Computed values

YNiSb [F-43m] was studied in PBEsol, where its unit cell volume equals 246.7 Å³ and its number of formula units Z equals 4.

Within PBE, P₂TeO₈ [Pnnm] is found to have a unit cell volume (22 atoms) of 284.3 Å³ and a volume per atom of 12.92 Å³.

Within r2SCAN, Nb2MoCN2 [Pmm2] is found to have a unit cell volume (Z = 2) of 128.3 Å³ and a volume per atom of 10.69 Å³.

Zn₂FeY₃ [P4/mmm] was studied in PBEsol, where its unit cell volume (Z = 1) equals 124.0 Å³ and its volume per atom equals 20.67 Å³.

Within r2SCAN, In₂Os [Fddd] is found to have a unit cell volume of 441.1 Å³, a number of formula units Z of 8 and a volume per atom of 18.38 Å³.

ZnCa₂SrBa [P4/mmm] was studied in PET-OMat-S (machine-learned potential), where its unit cell volume (5 atoms) equals 223.2 Å³.

Within PBEsol, Cu₃SnO₄ [P3m1] is found to have a unit cell volume (8 atoms) of 99.87 Å³.

Be₂GeON₂ [P3m1] was studied in r2SCAN, where its unit cell volume (6 atoms) equals 51.36 Å³.

Within r2SCAN+rVV10, LiK₂BP₂ [P2₁/c] is found to have a unit cell volume (Z = 4) of 585.1 Å³ and a volume per atom of 24.38 Å³.

SrTlF₄ [P4/mmm] was studied in PBE, where its unit cell volume (Z = 1) equals 100.8 Å³.

Within PBE, hcp Os is found to have a unit cell volume (2 atoms) of 28.62 Å³.

Within rev-vdW-DF2, ZrWSTe₃ [P3m1] is found to have a unit cell volume of 157.2 Å³ and a number of formula units Z of 1.